amorphous tantalum-oxygen (28.6 at.% Ta and 71.4 at.% O), substitutional gadolinium on the tantalum site by HSE06 (remark: this method missed its lab check; a learned potential made the glass) => standard deviation over sites of the vertical charge transition level above the VBM, charge -1 to -2 0.38 eV